Calculated properties

At the r2SCAN level, the (011) surface of SrGa2S4 (Cccm) (ending in 2 S over Ga) shows a directionally averaged tensile surface stress of 0.8 N/m.

At the r2SCAN level, the (001) facet of Cr5B3 (I4/mcm) (terminated by a half-occupied layer of B, with 2 Cr beneath) shows a directionally averaged tensile surface stress of 0.3 N/m.

According to r2SCAN, the (001) surface of BaCuN (C2/c) (ending in half a plane of Ba over Ba and N) has a directionally averaged tensile surface stress of 0.4 N/m.

According to r2SCAN, the (001) surface of SmPdAl (Pnma) (ending in Sm over Pd) has a directionally averaged tensile surface stress of 2.5 N/m.

According to r2SCAN, the (001) facet of La2C2Cl (C2/c) (terminated by a half-occupied layer of Cl, with La beneath) has a directionally averaged tensile surface stress of 0.6 N/m.

According to r2SCAN, the (121) facet of Ni4Pt (I4/m) (Ni4Pt-terminated, with Ni4Pt beneath) has a directionally averaged tensile surface stress of 2.4 N/m.

At the r²SCAN+rVV10 level, the (10-12) facet of La2PdAs2 (P63/mmc) (La-terminated, with a half-occupied layer of Pd and As beneath) shows a directionally averaged tensile surface stress of 0.4 N/m.

According to r²SCAN+rVV10, the (112) facet of SrBiSe2F (P4/nmm) (terminated by Se (out of SrSe), with Bi, a half-occupied layer of F, Se, Sr (out of SrSe) and SrSe beneath) has a directionally averaged tensile surface stress of 0.0 N/m.

According to r2SCAN, the (130) facet of SrSc4O6 (Cmcm) (Sr-terminated, with a half-occupied layer of O and 2 O beneath) has a directionally averaged tensile surface stress of 2.4 N/m.

At the r2SCAN level, the (10-17) facet of YScN2 (R-3m) (terminated by a half-occupied layer of Sc, with N beneath) shows a directionally averaged tensile surface stress of 0.7 N/m.

At the r2SCAN level, the (001) surface of Sc2Nb3Si4 (Pnma) (ending in Sc2Nb2 over Si) shows a directionally averaged tensile surface stress of 1.1 N/m.

At the r2SCAN level, the (001) facet of ZnNi2O3(O2) (C2/m) (NiO-terminated, with O beneath) shows a directionally averaged tensile surface stress of 1.3 N/m.

According to r2SCAN, the (111) facet of LaAuOSe (Cmme) (terminated by a half-occupied layer of Au, with Se beneath) has a directionally averaged tensile surface stress of 0.6 N/m.

According to r2SCAN, the (131) facet of Ca3Ir2C (C2/c) (Ca3IrC-terminated, with Ir beneath) has a directionally averaged tensile surface stress of 0.9 N/m.

At the r²SCAN+U+rVV10 level, the (010) facet of KMo2O2Cl7 (C2/c) (KCl3-terminated, with 2 Cl and O2Cl2 beneath) shows a directionally averaged tensile surface stress of 0.0 N/m.

According to r2SCAN, the (10-11) facet of Co3GaGe2 (P6/mmm) (terminated by a half-occupied layer of Co, with Ge beneath) has a directionally averaged tensile surface stress of 1.0 N/m.